r2SCAN meta-GGA predicts that orthorhombic Ta5Rh in No. 65 has a cell volume V (Z = 2) of 206.0 Å³ and a volume per atom of 17.17 Å³.
r2SCANh gives tetragonal Ag8Zn16GaAl7O32 in No. 121 a cell volume V (128 atoms) of 1549 Å³.
r2SCAN meta-GGA gives tetragonal Ti2Ru2CoCuAl2 in No. 115 a cell volume V of 106.5 Å³ and a number of atoms in the cell of 8.
DFT (PBE) predicts that tetragonal Zn2GeS4 in No. 82 has a cell volume V (14 atoms) of 298.6 Å³.
r2SCAN meta-GGA gives monoclinic lanthanum gallium oxide in No. 11 a cell volume V of 272.4 Å³, a number of formula units Z of 4 and a volume per atom of 13.62 Å³.
PET-MAD-S 1.6 (machine-learned potential) predicts that orthorhombic K2PdH3Cl in No. 38 has a cell volume V (Z = 2) of 269.1 Å³.
AM05 gives hexagonal silicon(IV) oxide in No. 182 a cell volume V of 194.7 Å³ and a number of atoms in the cell of 12.
r2SCAN meta-GGA predicts that BaMg2In2N4 in P42/m has a cell volume V of 279.4 Å³ and a number of atoms in the cell of 18.